With r2SCAN+rVV10 with HSE06 band edges, we obtain for Pn-3m Cu2O(110) on Fm-3m PbSe(110) a hole barrier from the film into the substrate of -0.19 eV. With r2SCAN+rVV10 with HSE06 band edges, we obtain for cubic zinc aluminate (100) on a monoclinic neodymium diselenide (100) substrate (remark: 4f levels left out) a hole barrier from the film into the substrate of -2.88 eV and an electron barrier from the substrate into the film of 2.72 eV. Calculations on cubic zinc sulfide (110) on a trigonal CaMg2As2(0001) substrate with r2SCAN+rVV10 with HSE06 band edges yield a hole barrier from the film into the substrate of -1.37 eV and an electron barrier from the substrate into the film of 0.187 eV. With r2SCAN+rVV10 with HSE06 band edges, we obtain for P41212 MgAs4(100) on P-3m1 HfS2(0001) a hole barrier from the film into the substrate of 1.15 eV and an electron barrier from the substrate into the film of 0.711 eV. With r2SCAN+rVV10 with HSE06 band edges, we obtain for cubic lithium chloride (100) on a cubic strontium zirconate (100) substrate a hole barrier from the film into the substrate of -0.629 eV and an electron barrier from the substrate into the film of 2.42 eV. Calculations on double perovskite tricalcium tungstate (10-1) on a monoclinic Gd3BiO3(100) substrate with r2SCAN+rVV10 with HSE06 band edges (remark: 4f levels left out) yield a hole barrier from the film into the substrate of -4.40 eV and an electron barrier from the substrate into the film of -0.40 eV. Calculations on cubic Ca3BiN(110) on a cubic gallium arsenide (110) substrate with r2SCAN+rVV10 with HSE06 band edges yield a hole barrier from the film into the substrate of 1.40 eV and an electron barrier from the substrate into the film of 0.806 eV. Calculations on chalcopyrite zinc tin antimonide (100) on a γ-AgI(100) substrate, coincidence cell 2 with r2SCAN+rVV10 (remark: not checked against measurements) yield a hole barrier from the film into the substrate of 1.35 eV.